DFT results

* Tl6TeO6 (space group R-3): r2SCAN+U total magnetization 0.00 μB per formula unit
* Mn4Fe2GaSn (space group Pmmm): DFT-PBEsol (remark: another spin order may be lower) total magnetization 11.73 μB per formula unit
* Li4Sc3PuSe8 (space group R-3m): DFT-r2SCAN total magnetization 5.00 μB per formula unit
* ZrTeSe (space group P21/m): r2SCAN+rVV10 total magnetization 0.00 μB per formula unit
* Rb4Zn9Sb14 (space group P23): DFT-HSE06 total magnetization 0.00 μB per formula unit
* ScZrPt6 (space group P4/mmm): DFT-r2SCAN total magnetization 0.00 μB per formula unit
* CaCo3Pt4O12 (space group Im-3): DFT-r2SCAN (remark: another spin order may be lower) total magnetization 9.0 μB per formula unit
* CsHgI3 (space group Pmm2): r2SCAN+rVV10 total magnetization 0.00 μB per formula unit
* TlRuCrO6 (space group P-31c): DFT-r2SCAN (remark: another spin order may be lower) total magnetization 4.88 μB per formula unit
* MgNiZrO4 (space group P21/c): r2SCAN+U total magnetization 0.00 μB per formula unit
* Co3Ni5 (space group P2/m): optB88-vdW total magnetization 7.93 μB per formula unit
* K13Cu15Te14 (space group P3): optB86b-vdW total magnetization 0.00 μB per formula unit
* Sc2CoAl (space group P4/mmm): DFT-r2SCAN (remark: another spin order may be lower) total magnetization 0.80 μB per formula unit
* Hf5B2CTe2 (space group R-3m): DFT-r2SCAN total magnetization 0.00 μB per formula unit
* LiAg7(P2O7)4 (space group C2): DFT-r2SCAN total magnetization 0.00 μB per formula unit
* manganese tetrafluoride (MnF4) (space group I4/mmm): DFT-r2SCAN total magnetization 0.00 μB per formula unit
* ZnMo2O4 (space group Pnma): r2SCAN+U total magnetization 0.00 μB per formula unit
* CsTi4Ge2Si2Te4 (space group Cmmm): DFT-r2SCAN total magnetization 0.00 μB per formula unit
* Na2Mn3O4 (space group C2/m): r2SCAN+rVV10 total magnetization 0.00 μB per formula unit
* CdFeF4 (space group Pmn21): r2SCAN+U total magnetization 0.00 μB per formula unit
* zinc hexafluoroantimonate (ZnSb2F12) (space group R-3): r2SCAN+rVV10 total magnetization 0.00 μB per formula unit
* Li6C3Br2 (space group P21/c): DFT-HSE06 total magnetization 0.00 μB per formula unit
* GST124 (GeSb2Te4) (space group Pnma): DFT-r2SCAN total magnetization 0.00 μB per formula unit
* CaNiIn4 (space group Cmcm): DFT-r2SCAN total magnetization 0.00 μB per formula unit